formula & symmetry & case & method & remark & result & experiment \\
\hline
tetradymite (Bi₂Te₂S) & R3̄m & Ni(Bi), defect formation energy minimized over growth conditions & r2SCAN+rVV10 with HSE06 band edges & - & formation energy at the VBM for charge state +1 1.44 eV; formation energy at the VBM for charge state 0 1.45 eV; formation energy at the VBM for charge state -1 1.68 eV; formation energy at the VBM for charge state -2 2.85 eV; formation energy at the VBM for charge state -3 3.69 eV & - \\
La₃Si₆N₁₁ & P4bm & - & r2SCAN & - & maximum polar-mode LO frequency ω_LO 1163 cm⁻¹ & - \\
ordered Cd₀.₂Zn₀.₈Se & R3m & Se(Zn), Wyckoff site 3a, x = 0, y = 0, z = 0.8 & r2SCAN with HSE06 band edges & further charges may be stable & zero-phonon line (ZPL) for hole capture at q = -2 1.57 eV; structural relaxation energy after a defect of charge -2 captures a hole 0.75 eV; PL band maximum ħω_max for radiative capture of a VBM hole in charge state -2 0.82 eV; luminescence band width at 300 K for capture of a hole by the defect with charge -2 0.47 eV & - \\
ZrCoNiSi2 & I-4m2 & +2% uniaxial strain along [001], other dimensions held & AM05 & - & net spin moment 0.00 μB per atom & - \\
LiB₁₅ & Imma & - & r2SCAN & - & average volume per atom 7.8 Å3/atom & - \\
HfSSe & C2/c & sheet, 2 layers thick & LDA & - & harmonic mean of the directional hole effective masses 0.197 m_e & - \\
BaAl₂Se₄ & Cccm & electrons & HSE06 + SOC & - & Seebeck coefficient α for a doping density of 1e+18/cm³ at 600 K -519 uV/K; Seebeck coefficient α for a doping density of 1e+19/cm³ at 600 K -324 uV/K; Seebeck coefficient α for a doping density of 1e+20/cm³ at 600 K -162 uV/K & - \\
EuGeS₃ & P1̄ & - & r2SCAN+rVV10 & - & net spin moment 1.40 μB per atom & - \\
Cs(NH₃)NH₂ & Pnma & holes & HSE06 + SOC & The holes are so heavy that they may hop rather than move in bands, which the calculation assumes & Seebeck coefficient α for a doping density of 1e+18/cm³ at 900 K 836 uV/K; Seebeck coefficient α for a doping density of 1e+19/cm³ at 900 K 638 uV/K; Seebeck coefficient α for a doping density of 1e+20/cm³ at 900 K 439 uV/K; Seebeck coefficient α for a doping density of 1e+21/cm³ at 900 K 238 uV/K & - \\
CsKGeTeS₂ & C2/m & - & r2SCAN+rVV10 & - & E_above_hull 13 meV/atom; cohesive energy 3.41 eV per atom; mass density 3.58 g/cc; ΔH_f (incl. SOC) -1.009 eV per atom & - \\
Cu₂SnF₈ & C2/m & - & r2SCAN & - & Cu-projected ⟨ω_ph⟩ 201 cm⁻¹; Sn-projected ⟨ω_ph⟩ 217 cm⁻¹; F-projected ⟨ω_ph⟩ 301 cm⁻¹ & - \\
Ta2O5 & Cmmm & started as P2/m & LDA & - & formation energy -3.19 eV per atom & Ta2O5 (phase not stated): formation enthalpy -2090.9 kJ/mol (298 K) \\
CsKNpF₆ & P3̄1c & - & r2SCAN+U & - & Np magnetic moment 2.58 μB & - \\
Fr₂RuCl₆ & Fm3̄m & - & r2SCAN+rVV10 & - & average volume per atom 30.2 Å3/atom & - \\
ZrCo4Ni & F-43m & - & r2SCAN & - & mass density 8.51 g/cc & - \\
ScOsGe₂ & Pbam & - & r2SCAN & - & average volume per atom 16.4 Å3/atom & - \\